HSE06 predicts that Cu$_5$SnSi (P4/mmm) (-3% uniaxial deformation along [110]) has a N(E) within ~0.2 eV of E$_F$ of 0.217 states/eV per atom.
PBEsol predicts that h-zirconium ruthenium phosphide (P$\bar{6}$2m) (+1% equibiaxial strain in (11$\bar{2}$0)) (remark: doubtful: the average over energy may be far from the value at the Fermi level itself, and can even change the other way) has a N(E) within ~0.2 eV of E$_F$ of 0.636 states/eV per atom.